Computed values

We ran r2SCAN+rVV10 with HSE06 band edges on Te on Al's site in CaAl2Te4 [P4/nbm] (site 2d at 0.75 0.25 0.5, in the growth that favours it most) and found that its E_form at the VBM (q = +3) is 1.51 eV, its E_form at the VBM (q = +1) is 0.78 eV, its E_form at the VBM (q = 0) is 1.77 eV, its E_form at the VBM (q = -1) is 3.16 eV, its E_form at the VBM (q = -2) is 5.25 eV and its E_form at the VBM (q = -3) is 6.94 eV.
We ran r2SCAN with HSE06 band edges on an O_{N} center in monoclinic AlGa3N4 [Cm] (Wyckoff position 2a at (0.44, 0, 0.77), chemical potentials most favourable to the defect) (remark: further charges may be stable) and found that its E_form at the VBM (q = +1) is -1.45 eV, its E_form at the VBM (q = 0) is 2.24 eV and its E_form at the VBM (q = -1) is 6.72 eV.
When a Si_{Al} center in andalusite (Al2O5Si) (Wyckoff position 4g (0.13, 0.36, 0), chemical potential limit giving the lowest defect formation energy) is calculated with r2SCAN with HSE06 band edges (remark: further charges may be stable), the E_form at the VBM (q = +1) is -3.31 eV and the E_form at the VBM (q = -1) is 9.33 eV.